When Cs3AuBr (Ama2, No. 40) is calculated with r²SCAN+rVV10, the electron count per formula unit in the interstitial region is 0.05.
When Lu4Ge3 (I-43d, No. 220) (at 1.5 gigapascals) is calculated with PBEsol (remark: doubtful: the average over energy may be far from the value at the Fermi level itself, and can even change the other way), the near-Fermi-level density of states (DOS, window half-width ≈ 0.4 eV) is 0.357 states/eV per atom.
We ran HSE06 on F_{O}-Mg_{Hf} in HfO2 (hafnium(IV) oxide) (Pca2_1, No. 29) and found that its metastable acceptor ionization energy (0/−) is 0.81 eV, its metastable charge-state transition level (0/−) under the CBM is 5.28 eV, its metastable charge-state transition level (−/2−) referenced to the VBM is 5.92 eV, its metastable charge-state transition level (−/2−) under the CBM is 0.17 eV, its metastable charge-state transition level (2−/3−) referenced to the VBM is 5.63 eV and its metastable charge-state transition level (2−/3−) under the CBM is 0.46 eV.
When Cs2MnAlTe4 (Fddd, No. 70) is calculated with r²SCAN+rVV10, the θ_CW is 7.9 K.
We ran r2SCAN on Ti2CuB2 (Cmmm, No. 65) and found that its mean imaginary part of the interband dielectric function from 800 to 2500 nm is 24.
When SnNi3S4 (P-43m) is calculated with PET-OMat-S (machine-learned potential), the lowest optical phonon frequency at Γ (imaginary shown as negative) is 71.19 cm-1.
We ran r²SCAN shifted to the HSE06 gap on Ba3Pb2(BO3)3Cl (C222_1, No. 20) and found that its zero-frequency electronic refractive index is 1.90, its optical permittivity ε_opt is 3.60, its refractive index at 589 nm is 1.94, its Δn (long-wavelength limit) is 0.015, its optical birefringence at 589 nm is 0.015 and its Abbe's number is 30.
When Y2Cu2In3 (C2/m, No. 12) is calculated with r2SCAN, the R(450 nm) is 51 %, the R(550 nm) is 54 %, the R(633 nm) is 60 % and the R(650 nm) is 60 %.
When Hf2ZrNi4Ge4 (Immm, No. 71) is calculated with r2SCAN, the EFG tensor eigenvalue V_zz for Hf is -9.54 ×10²¹ V/m², the EFG asymmetry (Hf) is 0.66, the magnitude of C_Q(Hf) is 778 MHz, the highest-frequency Hf NQR line is 159 MHz, the EFG tensor eigenvalue V_zz for Zr is -1.48 ×10²¹ V/m² and the EFG asymmetry (Zr) is 0.20.
When Pt2Al3 (P-3m1) is calculated with optB88-vdW, the near-Fermi-level density of states (DOS, window half-width ≈ 0.4 eV) is 0.189 states/eV per atom.
When the (010) face of CdZn4Te4Se (Imm2, No. 44) (top layer Zn, then Te, Te, Zn and CdSe) is calculated with r²SCAN+rVV10, the displacement of surface zinc atoms away from the middle of the slab is -0.58 Å.
We ran DD-RSH-CAM on C8H10N2O6 (P1, No. 1) (at 3 gigapascals) and found that its calculated band-gap energy is 6.2 eV.